Simulation summary

At the r2SCAN level, the thallium copper mercury selenide TlCuHgSe2 [Pnma] shows a volume of the conventional unit cell (20 atoms) of 480.6 Å³. According to r2SCAN, IrPd3Al4 intermetallic [P4/mmm] has a volume of the conventional unit cell (Z = 1) of 112.0 Å³. At the PBEsol level, C2SiN4 [I-42d] shows a volume of the conventional unit cell (Z = 4) of 194.3 Å³. According to SevenNet-l3i5 (machine-learned potential), BaB3C5 [Amm2] has a volume of the conventional unit cell (18 atoms) of 252.5 Å³.